DFT results

MgZr6O12 (space group R-3) was studied in DFT-r2SCAN, where its states at the Fermi level equals 0.20 per eV per atom.
Within DFT-r2SCAN, CaMg2PtAl3Ge2 (space group Amm2) is found to have a states at the Fermi level of 0.24 per eV per atom.
Within DFT-r2SCAN, La3Ni7Ag2 (space group R-3m) is found to have a states at the Fermi level of 0.60 per eV per atom.
Ti3Co2Pt (space group P4/mmm) was studied in DFT-r2SCAN, where its states at the Fermi level equals 0.89 per eV per atom.
Y6Pt2Te3S (space group C2/m) was studied in r2SCAN+rVV10, where its states at the Fermi level equals 0.49 per eV per atom.
Within r2SCAN+rVV10, Nd3Bi7 (space group Immm) is found to have a states at the Fermi level of 0.53 per eV per atom.
Sc6AsP2S3 (space group C2/m) was studied in DFT-r2SCAN, where its states at the Fermi level equals 0.36 per eV per atom.
Sr2Ni3N2 (space group Cmce) was studied in DFT-r2SCAN, where its states at the Fermi level equals 0.37 per eV per atom.